Simulation summary

At the r2SCAN meta-GGA level, monoclinic Ni3PtSi4 [Pm, No. 6] shows a bulk modulus K of 183 GPa.